Simulation summary

hybrid DFT (HSE06) predicts that ordered Hg$_{0.5}$Zn$_{0.5}$Se$_{0.5}$Te$_{0.5}$ (P3m1) has a volume of the conventional unit cell (12 atoms) of 348.9 Å³ and a volume per atom of 29.08 Å³.